YFAt₂ [Cm] by rVV10 → volume of the unit cell (8 atoms) 241.1 Å³, volume per atom 30.14 Å³